Computed values

Mg2V3O8 (P63mc) was studied in r2SCAN+U, where its electron effective mass in the ab plane equals 2.8 m₀.